DFT results

Formula; Symmetry; lab value; Functional; Remark; Enthalpy of formation [eV/atom]
FeRhO4; P2_1/c; -; r2SCAN+U; -; -1.16
Na2BaCaBr6; R3; -; r2SCAN+rVV10; -; -2.12
Nb5Cr; P4/mmm; -; PET-OMat-S (machine-learned potential); -; 0.05
VCrAl; P3m1; -; r²SCAN; -; -0.17
α-MnAs; -; formation enthalpy -57.3 kJ/mol (kaneite, single crystal, 298.15 K); r2SCANh; -; -0.46
KNp2S6; Immm; -; DFT-LDA; doubtful: it includes the strain energy of another functional's geometry; -1.16
CaZn2AlSi; Imm2; -; r2SCAN-L; -; -0.35
BaNdZn3GaO7; P6_3mc; -; r²SCAN; -; -2.35
Cs3Pu2Br5Cl2; I4/mmm; -; r2SCAN+rVV10; -; -2.00
K2Na2BeP2; R-3m; -; r²SCAN; -; -0.48
PtSnO4; Pmn21; -; r²SCAN; -; -1.16
Ge3Sc2SeTe5; R3m; -; rVV10; -; -0.59
Ag2Ni3Mn3FePt(AsO4)2(PO4)4; P1; -; r2SCAN+U; -; -1.83
ZnSb2O6; P42/mnm; -; HSEsol; -; -1.54
AuCu3-type PrSn3; -; formation enthalpy -55.94 kcal/mol, or -0.6064 eV/atom (AuCu3 type, 298 K, DTA); r²SCAN; -; -0.49
Cr2GeC MAX phase; -; -; GGA-PBEsol; -; -0.16